Calculated properties

According to r2SCAN, SrMg3Sn2 (#12) has a volume per atom of 27.1 Å3/atom.
According to r2SCAN + spin-orbit coupling, Y3NS3 (#62) has a valence-band spin splitting of 0.00 meV, a linear-in-k valence-band spin-splitting parameter of 0.00 eV Å, a conduction-band spin splitting of 0.00 meV and a conduction-band spin-splitting constant α of 0.00 eV Å.